Computed values

| Crystal | Space group | Method | Result |
|---|---|---|---|
| Mg₂ZnCo₂O₅ | Imm2 | HSE | cell volume V (20 atoms) 238.8 Å³ |
| UAs2 | P4/nmm | vdW-DF-cx | cell volume V 122.6 Å³; number of atoms in the cell 6 |